Simulation summary

Experiment gives BaFI (P4/nmm) a density of 5.45 g/cm³ (Eu-doped). We ran r2SCAN+rVV10 on matlockite-type BaFI and found that its density is 5.50 g/cm³, its energy above competing phases is -72 meV/atom and its cohesive energy is 4.76 eV/atom.
When La₅Sb₃ (P6₃/mcm, No. 193) is calculated with r2SCAN+rVV10, the density is 6.73 g/cm³, the energy above competing phases is 12 meV/atom, the cohesive energy is 4.88 eV/atom and the states at Fermi level is 0.81 per eV per atom.